Simulation summary

[DFT-r2SCAN] tetragonal CdLa2Si2 in P4/mbm, no. 127: CIELAB lightness L* = 78, CIELAB a* (+ red, − green) = -3, b* value = 4, CIELAB chroma = 5